Calculated properties

B11 TiAg / EAM (force field) / volume of the unit cell: 70.80 Å³ / number of atoms in the cell: 4
ordered Hf$_{0.25}$Zr$_{0.75}$O$_{2}$ in C2/m / SevenNet-l3i5 (machine-learned potential) / volume of the unit cell (24 atoms): 270.2 Å³